First-principles data

Task: estimate the r2SCAN result for GaNi$_{6}$La$_{12}$ (Im-3).
Answer: unit-cell volume 1048 Å³ and number of atoms in the cell 38